{"compound": "manganese ditelluride", "space_group": "Fd-3m", "method": "r²SCAN", "volume of the conventional unit cell (48 atoms) [Å³]": 1343}
{"compound": "In₂SnTeO₈", "space_group": "Cmmm", "method": "MACE-MPA-0+D3(BJ) (machine-learned potential)", "cell volume V (Z = 2) [Å³]": 304.3}
{"compound": "V₂Tc₂Si", "space_group": "I4/mmm", "method": "r²SCAN", "volume of the unit cell (10 atoms) [Å³]": 131.9}
{"compound": "AlBNP", "space_group": "P3m1", "method": "rSCAN", "conventional cell volume (Z = 1) [Å³]": 45.76, "volume per atom [Å³]": 11.44}